Simulation summary

crystal; symmetry; theory; result
Fe10Mo2Y; Immm, #71; r²SCAN; "principal component of the electric field gradient at the yttrium site 2.18 ×10²¹ V/m²; Y quadrupolar asymmetry parameter η_Q 0.58; principal component of the electric field gradient at the molybdenum site -4.61 ×10²¹ V/m²; Mo quadrupolar asymmetry parameter η_Q 0.85; Mo quadrupolar coupling magnitude 2.45 MHz; max. NQR freq. (Mo) 0.664 MHz"
Co3CuLa3; Cmcm, #63; r²SCAN; "principal component of the electric field gradient at the copper site -6.29 ×10²¹ V/m²; Cu quadrupolar asymmetry parameter η_Q 0.20; Cu quadrupolar coupling magnitude 33.5 MHz; max. NQR freq. (Cu) 16.8 MHz"
BeILa2Ni; P-6m2, #187; r2SCAN+rVV10; "principal component of the electric field gradient at the nickel site 6.71 ×10²¹ V/m²; Ni quadrupolar asymmetry parameter η_Q 0.00; Ni quadrupolar coupling magnitude 26.3 MHz; max. NQR freq. (Ni) 13.1 MHz; principal component of the electric field gradient at the beryllium site 0.47 ×10²¹ V/m²"
Y3Mg2Au3; P63/mcm; r²SCAN; "principal component of the electric field gradient at the yttrium site -3.91 ×10²¹ V/m²; Y quadrupolar asymmetry parameter η_Q 0.22; principal component of the electric field gradient at the magnesium site 0.01 ×10²¹ V/m²"